[PET-OMAD-S (machine-learned potential)] Ag3Cu3NAs (Pmmm): volume of the unit cell = 173.5 Å³, number of atoms in the cell = 8, volume per atom = 21.69 Å³
[EAM (force field)] Ni3W (I4/mmm): volume of the unit cell (Z = 2) = 94.37 Å³
[DFT (PBEsol)] zinc oxide (ZnO) (P63mc): unit cell volume = 94.81 Å³, number of formula units Z = 4
[r²SCAN+rVV10] HIrS2 (P21/m): cell volume V = 131.1 Å³, number of atoms in the cell = 8